{"formula": "FeCrP", "sg": "P-62m", "xc": "r2SCAN", "hull distance [meV/atom]": 53, "crystal binding energy relative to isolated atoms [eV per atom]": 4.30, "electronic density of states at the Fermi level N(E_F) [per eV per atom]": 0.36, "unrenormalised electronic heat capacity coefficient [mJ/(mol K²)]": 2.52, "ρ [g/cc]": 6.66}
{"formula": "AmCuCs2Cl6", "sg": "Fm-3m", "xc": "r2SCAN+rVV10", "hull distance [meV/atom]": 11, "crystal binding energy relative to isolated atoms [eV per atom]": 3.68, "electronic density of states at the Fermi level N(E_F) [per eV per atom]": 0.39, "unrenormalised electronic heat capacity coefficient [mJ/(mol K²)]": 9.3, "ρ [g/cc]": 4.60, "SOC-corrected formation energy [eV per atom]": -2.071}
{"formula": "RuCoMn14", "sg": "Cmmm", "xc": "r2SCAN", "hull distance [meV/atom]": 27, "crystal binding energy relative to isolated atoms [eV per atom]": 3.57, "electronic density of states at the Fermi level N(E_F) [per eV per atom]": 0.51, "unrenormalised electronic heat capacity coefficient [mJ/(mol K²)]": 19.2, "ρ [g/cc]": 6.80}
{"formula": "SrAuP", "sg": "P-6m2", "xc": "r2SCAN", "hull distance [meV/atom]": 7, "crystal binding energy relative to isolated atoms [eV per atom]": 3.91, "electronic density of states at the Fermi level N(E_F) [per eV per atom]": 0.12, "unrenormalised electronic heat capacity coefficient [mJ/(mol K²)]": 0.81, "ρ [g/cc]": 7.55, "SOC-corrected formation energy [eV per atom]": -1.056}
{"formula": "Fe2Pd8Zn", "sg": "C2/m", "xc": "r2SCAN", "hull distance [meV/atom]": 24, "crystal binding energy relative to isolated atoms [eV per atom]": 4.19, "electronic density of states at the Fermi level N(E_F) [per eV per atom]": 0.51, "unrenormalised electronic heat capacity coefficient [mJ/(mol K²)]": 13.3, "ρ [g/cc]": 10.75}
{"formula": "Au2Sr", "sg": "P6/mmm", "xc": "r2SCAN", "hull distance [meV/atom]": 0.0, "crystal binding energy relative to isolated atoms [eV per atom]": 3.67, "electronic density of states at the Fermi level N(E_F) [per eV per atom]": 0.29, "unrenormalised electronic heat capacity coefficient [mJ/(mol K²)]": 2.04, "ρ [g/cc]": 10.47, "SOC-corrected formation energy [eV per atom]": -0.779}
{"formula": "Zr6AgN4", "sg": "Cmcm", "xc": "r2SCAN", "hull distance [meV/atom]": 37, "crystal binding energy relative to isolated atoms [eV per atom]": 6.54, "electronic density of states at the Fermi level N(E_F) [per eV per atom]": 0.39, "unrenormalised electronic heat capacity coefficient [mJ/(mol K²)]": 10.2, "ρ [g/cc]": 7.36}
{"formula": "GaIn2Mg7", "sg": "P3m1", "xc": "r2SCAN", "hull distance [meV/atom]": 47, "crystal binding energy relative to isolated atoms [eV per atom]": 2.05, "electronic density of states at the Fermi level N(E_F) [per eV per atom]": 0.32, "unrenormalised electronic heat capacity coefficient [mJ/(mol K²)]": 7.6, "ρ [g/cc]": 3.35}
{"formula": "SnGa2Au4", "sg": "R-3m", "xc": "r2SCAN", "hull distance [meV/atom]": 62, "crystal binding energy relative to isolated atoms [eV per atom]": 3.34, "electronic density of states at the Fermi level N(E_F) [per eV per atom]": 0.37, "unrenormalised electronic heat capacity coefficient [mJ/(mol K²)]": 6.09, "ρ [g/cc]": 12.14, "SOC-corrected formation energy [eV per atom]": -0.116}
{"formula": "Ti3GaB4", "sg": "Pmmm", "xc": "r2SCAN", "hull distance [meV/atom]": 67, "crystal binding energy relative to isolated atoms [eV per atom]": 6.11, "electronic density of states at the Fermi level N(E_F) [per eV per atom]": 0.29, "unrenormalised electronic heat capacity coefficient [mJ/(mol K²)]": 5.44, "ρ [g/cc]": 5.24}
{"formula": "Co2NdB2", "sg": "P21/c", "xc": "r2SCAN", "hull distance [meV/atom]": 57, "electronic density of states at the Fermi level N(E_F) [per eV per atom]": 0.44, "unrenormalised electronic heat capacity coefficient [mJ/(mol K²)]": 5.15, "ρ [g/cc]": 7.56}
{"formula": "TaZn16", "sg": "Cmcm", "xc": "r2SCAN", "hull distance [meV/atom]": 0.0, "crystal binding energy relative to isolated atoms [eV per atom]": 1.88, "electronic density of states at the Fermi level N(E_F) [per eV per atom]": 0.20, "unrenormalised electronic heat capacity coefficient [mJ/(mol K²)]": 8.2, "ρ [g/cc]": 8.30, "SOC-corrected formation energy [eV per atom]": -0.028}
{"formula": "MgAu2Zn", "sg": "P4/mmm", "xc": "r2SCAN", "hull distance [meV/atom]": 6, "crystal binding energy relative to isolated atoms [eV per atom]": 2.93, "electronic density of states at the Fermi level N(E_F) [per eV per atom]": 0.23, "unrenormalised electronic heat capacity coefficient [mJ/(mol K²)]": 2.20, "ρ [g/cc]": 12.16, "SOC-corrected formation energy [eV per atom]": -0.431}
{"formula": "V2NbGe6", "sg": "C222", "xc": "r2SCAN", "hull distance [meV/atom]": 77, "crystal binding energy relative to isolated atoms [eV per atom]": 4.52, "electronic density of states at the Fermi level N(E_F) [per eV per atom]": 0.37, "unrenormalised electronic heat capacity coefficient [mJ/(mol K²)]": 7.83, "ρ [g/cc]": 7.71}
{"formula": "Rh3Mn2Sb", "sg": "P-3m1", "xc": "r2SCAN", "hull distance [meV/atom]": 3, "crystal binding energy relative to isolated atoms [eV per atom]": 4.75, "electronic density of states at the Fermi level N(E_F) [per eV per atom]": 0.24, "unrenormalised electronic heat capacity coefficient [mJ/(mol K²)]": 3.30, "ρ [g/cc]": 9.98, "SOC-corrected formation energy [eV per atom]": -0.520}
{"formula": "AgPd3Fe2", "sg": "P4/mmm", "xc": "r2SCAN", "hull distance [meV/atom]": 15, "crystal binding energy relative to isolated atoms [eV per atom]": 4.19, "electronic density of states at the Fermi level N(E_F) [per eV per atom]": 0.70, "unrenormalised electronic heat capacity coefficient [mJ/(mol K²)]": 9.84, "ρ [g/cc]": 10.28}